1. Mg2In2Se5 (P-3m1), at 300 K: r²SCAN+rVV10 3rd-order/2nd-order force ratio in percent for thermal displacements with classical statistics 21, Γ_4ph as a percentage of Γ_total for heat-carrying phonons 13, percentage contribution of tunneling to thermal conductivity 4
2. CuCrHfS4 (Cm), at 600 K: r²SCAN 3rd-order/2nd-order force ratio in percent for thermal displacements with classical statistics 27, Γ_4ph as a percentage of Γ_total for heat-carrying phonons 18, percentage contribution of tunneling to thermal conductivity 10
3. Rh1 S1 Sb1 (Pca2₁), at 600 K: r²SCAN 3rd-order/2nd-order force ratio in percent for thermal displacements with classical statistics 18, Γ_4ph as a percentage of Γ_total for heat-carrying phonons 5, percentage contribution of tunneling to thermal conductivity 1
4. alpha-PbO2-type manganese(II) fluoride, at 300 K: r²SCAN+U 3rd-order/2nd-order force ratio in percent for thermal displacements with classical statistics 23, Γ_4ph as a percentage of Γ_total for heat-carrying phonons 11, percentage contribution of tunneling to thermal conductivity 12
5. Lu2MgS4 (Fd-3m), at 300 K: r²SCAN 3rd-order/2nd-order force ratio in percent for thermal displacements with classical statistics 19, Γ_4ph as a percentage of Γ_total for heat-carrying phonons 8, percentage contribution of tunneling to thermal conductivity 2
6. orthorhombic silicon diarsenide (Pbam), at 600 K: r²SCAN+rVV10 3rd-order/2nd-order force ratio in percent for thermal displacements with classical statistics 20, Γ_4ph as a percentage of Γ_total for heat-carrying phonons 13, percentage contribution of tunneling to thermal conductivity 1
7. β-ferrous sulfate, at 600 K: r²SCAN+U 3rd-order/2nd-order force ratio in percent for thermal displacements with classical statistics 19, Γ_4ph as a percentage of Γ_total for heat-carrying phonons 25, percentage contribution of tunneling to thermal conductivity 37
8. Ba3CaSe4 (Cmmm), at 600 K: r²SCAN+rVV10 3rd-order/2nd-order force ratio in percent for thermal displacements with classical statistics 27, Γ_4ph as a percentage of Γ_total for heat-carrying phonons 17, percentage contribution of tunneling to thermal conductivity 11